First-principles data

When Y3Mg4Al2 [C2/m] is calculated with r²SCAN+SOC, the unit-cell volume (18 atoms) is 438.4 Å³ and the volume per atom is 24.36 Å³.
When BaPdP2 [Cmcm] is calculated with HSE06, the volume of the unit cell is 334.9 Å³ and the number of formula units Z is 4.
We ran PBEsol on Rb2AcYTe4 [P2/m] and found that its unit cell volume is 312.7 Å³, its number of atoms in the cell is 8 and its volume per atom is 39.09 Å³.
When Rb2CuTaSe4 [Fddd] is calculated with r²SCAN+rVV10, the cell volume is 1932 Å³ and the number of formula units Z is 8.
We ran r2SCAN on Mg3Pt4Au2Ga2Bi [I4/mmm] and found that its unit cell volume is 824.6 Å³ and its number of formula units Z is 4.
We ran r²SCAN+rVV10 on BaSe2 [Cm] and found that its cell volume V is 428.2 Å³, its number of formula units Z is 4 and its volume per atom is 35.68 Å³.
We ran r2SCAN on PuNiAl [P-62m] and found that its conventional cell volume is 159.9 Å³ and its number of formula units Z is 3.
When Ba3Sr2CaF6 [C2/m] is calculated with HSE06, the volume of the unit cell (24 atoms) is 670.0 Å³.
When YScF6 [Fm-3m] is calculated with r2SCAN, the unit cell volume is 589.1 Å³ and the number of formula units Z is 4.
We ran r²SCAN+rVV10 on CuCrS2 [P63mc] and found that its cell volume is 129.3 Å³, its number of atoms in the cell is 8 and its volume per atom is 16.16 Å³.
We ran r2SCAN on Ba4Tb8Rh14Ir9 [P2/m] and found that its volume of the unit cell (35 atoms) is 671.0 Å³.
When Te2As2Se [R-3m] is calculated with MACE-MPA-0+D3(BJ) (machine-learned potential), the unit cell volume (hexagonal axes) is 395.6 Å³, the number of atoms in the cell is 15 and the volume per atom is 26.38 Å³.